Ni₃In₂Au in P6/mmm was studied in MACE-MPA-0 (machine-learned potential), where its bulk modulus equals 103 GPa.
niobium pentaiodide (NbI₅) in P1̄ was studied in HSEsol, where its theoretical minimum vertical gap between the valence and conduction bands equals 1.50 eV.
GdCo₉Si₄ in I4/mcm was studied in r2SCAN meta-GGA, where its shear modulus of elasticity equals 75.4 GPa, its Young's modulus equals 201 GPa, its Poisson's ratio equals 0.33, its ρ_calc equals 7.85 g/cc, its bulk modulus equals 199 GPa and its AU equals 0.60.
Within r2SCAN+rVV10, Ba₃GeS₅ in I4/mcm is found to have an E_above_hull of 18 meV per atom, an energy of cohesion of 4.79 eV atom⁻¹ and a ρ_calc of 4.40 g/cc. Experimentally, Ba3GeS5 (orthorhombic, Pnma) has a density of 4.329 g/cm³ (single crystal, calculated from lattice parameters, X-ray).
Within r2SCAN meta-GGA, Ba₈RhPd₂Pt in Cmmm is found to have a number of electrons in occupied 5d states per Pt atom of 9.5 and an occupied Pt 5d band center relative to the Fermi level of -2.79 eV.
Within r2SCAN meta-GGA, the (101̄1) Mo₆SbS₈ surface in R3̄ (S-terminated, with MoS beneath) is found to have a WF of 5.25 eV.
Ba₃RhAg in P2₁/m was studied in r2SCAN meta-GGA, where its imaginary part of the dielectric constant due to interband transitions at 3 eV equals 8.6 and its imaginary part of the dielectric constant due to interband transitions at 5 eV equals 2.3.
Ba₃Ni₂Sn₇ in Cmmm was studied in r2SCAN meta-GGA, where its density of electronic states at εF equals 0.61 per eV per atom.
Within r2SCAN meta-GGA, YMn₂Co₂ in I4/mmm (remark: doubtful) is found to have a volume per atom of 15.5 Å³ per atom.
B2 YRh in Pm3̄m was studied in r2SCAN+D4, where its lattice parameter a equals 3.405 angstrom. When it is measured, a = 3.41 Å (CsCl type, 298 K).
Na2UTiTe4 in P2/m was studied in r2SCAN+rVV10, where its energy of cohesion equals 3.95 eV atom⁻¹, its ρ_calc equals 5.91 g/cc and its formation enthalpy with spin-orbit coupling equals -1.045 eV atom⁻¹.
Li8N2Te in I41md was studied in r2SCAN meta-GGA (remark: without LO-TO splitting), where its ω_max(Γ) equals 648 cm^-1.
the (010) FeAlF₅ surface in Immm (F-terminated, with FeAlF₃ beneath) was studied in r2SCAN+U, where its energy of filled surface states above the top of the valence band equals 0.51 eV, its depth of empty surface states below the conduction band minimum equals 0.17 eV and its tensile surface stress τ averaged over in-plane directions equals 0.9 N/m.
Ru-doped Cu was studied in r2SCAN meta-GGA, where its stacking-fault energy slope equals 1.537 mJ/m² per at.%, its γSF of the pure metal equals 51.074 mJ/m² and its solute misfit volume equals 3.059 Å^3.
Ca₄IrO₆ in R3̄c was studied in r2SCAN meta-GGA, where its orientation-averaged linear expansion coefficient α(300 K) equals 12.7 ppm/°C, its average linear CTE (300–1000 K) equals 14.1 ppm/°C, its full-QHA average linear expansion coefficient α at 300 K equals 13.6 ppm/°C, its mode-averaged Grüneisen parameter ⟨γ⟩ at T = 300 K equals 1.63, its isochoric temperature derivative of pressure at 300 K equals 4.4 MPa/K and its volumetric expansion from zero-point vibrations relative to the static lattice equals 0.85 % of volume.
Within HSE06 hybrid DFT, a V_Th center in thorium nitride fluoride (ThNF) in R3̄m is found to have an Ec − ε(2+/+) of 2.64 eV.